Formula  Space group  Case  Method  Remark  Result  expt.
monoclinic CaY5Bi6  C2/m, monoclinic  -  r2SCAN+rVV10  -  E_form -1.1 eV per atom  -
junction between PbTiO3 and SrHf0.25Sn0.75O3, pseudomorphic on GdScO3(001)  -  -  a dielectric-dependent hybrid + SOC  this method failed a lab check: barrier for electrons  conduction band discontinuity ΔEc (positive if higher in SrHf0.25Sn0.75O3) 1.39 eV  -
orthorhombic AgCrSnS4  Imma, orthorhombic  -  DFT-r2SCAN  -  energy above the hull (EAH) 0.0 meV per atom; atomization energy per atom 3.73 eV per atom; theoretical density 4.69 g cm⁻³; ΔHf (incl. SOC) -0.667 eV per atom  AgCrSnS4 (spinel, Fd-3m): density = 4.752 g/cm³ (X-ray density)
monoclinic Sr2GaUO6  P21/c, monoclinic  -  DFT-HSE06  -  computed energy gap 4.0 eV  -
VPd4Ag  Pmmm  -  DFT-r2SCAN  -  Vzz(V) 3.13 ×10²¹ V/m²; vanadium electric field gradient (EFG) asymmetry parameter 0.00; magnitude of the V quadrupole coupling constant 3.94 MHz; highest NQR transition frequency for V 0.844 MHz; Vzz(Ag) 1.17 ×10²¹ V/m²; silver electric field gradient (EFG) asymmetry parameter 0.17  -
monoclinic C17H20N2  P21, monoclinic  -  r2SCAN+rVV10  -  E_form 0.0 eV per atom  -
orthorhombic SrAl2S4  Cccm, orthorhombic  conduction-band electrons  r2SCAN + SOC  -  peak τ-scaled power factor σS²/τ at 300 K under the constraint abs(S) ≥ 100 μV K⁻¹ 6.8 ×10¹⁰ W/(m K² s)  -
chalcopyrite ZnSiSb2  -  Tm_Zn, growth conditions most conducive to defect formation  r2SCAN+rVV10 with HSE06 band edges  -  defect formation energy ΔHD,q (q = +1, EF = EV) 2.09 eV; defect formation energy ΔHD,q (q = 0, EF = EV) 2.84 eV; defect formation energy ΔHD,q (q = -1, EF = EV) 3.63 eV; defect formation energy ΔHD,q (q = -2, EF = EV) 5.05 eV; defect formation energy ΔHD,q (q = -3, EF = EV) 5.66 eV  -
KCd2MnBr8  P-1  -  r2SCAN+U+rVV10  -  Mn local moment 4.09 Bohr magnetons  -
rock-salt InAs  -  cell parameters taken from InP  DFT-PBEsol  -  density of states within about 0.2 eV of the Fermi energy 0.484 states/eV per atom; avg. Fermi velocity vF 9.220 10⁵ m/s; Hill shear modulus 39.68 GPa; Young's modulus (Voigt–Reuss–Hill average) 107.0 GPa; second-order elastic constant C11 248.7 GPa; second-order elastic constant C12 52.40 GPa  unstrained InAs (F-43m): shear modulus = 28 GPa, Young's modulus = 76 GPa (polycrystal)
CrO(SO4)  Pnma  -  r2SCAN+U  -  normalized volume derivative of the magnetic moment, (V/M)(dM/dV) 0.26; B 66.1 GPa  -
tetragonal Fe5Pt3  I4/mmm, tetragonal  (100) surface plane  DFT-r2SCAN  -  vacuum work function 4.4 eV  -